AuTeCl7 (space group P-1, triclinic) by r²SCAN+rVV10 → stiffness coefficient c44 6.0 GPa, stiffness coefficient c55 7.5 GPa, stiffness coefficient c66 4.4 GPa, stiffness coefficient c14 -1.5 GPa, stiffness coefficient c15 -4.0 GPa, stiffness coefficient c16 2.8 GPa
kotulskite (palladium monotelluride) (space group P63/mmc, hexagonal) by DFT-r2SCAN → average DOS within approximately ±0.4 eV of the Fermi level 0.513 states/eV per atom